Calculated properties

We ran r²SCAN+rVV10 on Ca3CrSbO3 in P63/m and found that its net magnetic moment is 0.00 μB/formula unit.
We ran DFT (r2SCAN) on FeZn2 in Pnma (remark: another spin order may be lower) and found that its magnetic moment is 2.38 μB per formula unit.
We ran hybrid DFT (HSE06) on Rh3CoGa2 in P-3m1 (remark: another spin order may be lower) and found that its net moment is 2.77 μB/formula unit.
We ran DFT (r2SCAN) on Sr3HfCu2Sb4 in I-42d and found that its total magnetic moment is 0.00 μB/formula unit.
When Hf11Zr7N24 in Amm2 is calculated with hybrid DFT (HSE06), the magnetic moment per formula unit is 0.00 μB.
We ran DFT (r2SCAN) on SmAcO2I2 in Pmma (remark: 4f moments left out) and found that its magnetic moment is 0.00 μB per formula unit.
We ran DFT (PBEsol) on TiVO4 in Cmmm and found that its magnetic moment is 1.00 μB/formula unit.
When CoFe in R-3m is calculated with r²SCAN-L, the net magnetic moment is 4.54 μB/formula unit.
When TiTaRu2IrGeSi in Cc is calculated with DFT (r2SCAN), the magnetic moment per formula unit is 0.00 μB.
When LaCeCu2Sn2 in P-6m2 is calculated with hybrid DFT (HSE06) (remark: another spin order may be lower), the magnetic moment per formula unit is 1.05 μB.
When CsVTeO6 in Imma is calculated with DFT (r2SCAN), the total magnetic moment is 0.00 μB per formula unit.
We ran r²SCAN+U on Mn4O7 in P-1 and found that its net moment is 14.00 μB/formula unit.